Calculated properties

L12 LuPd$_{3}$ | PBE+D3 | E$_{f}$ -0.89 eV/atom